First-principles data

* SrLa2Nb2WO12 (space group C2/c): Boltzmann equation in r²SCAN coherence fraction κC/(κP + κC) at 600 K from r2SCAN BTE calculations 46.32 %, mean phonon Γ/ω at 600 K (r2SCAN BTE) 5.56 %, Tr(κL)/3 (r2SCAN, T = 600 K) 1.54 W/m·K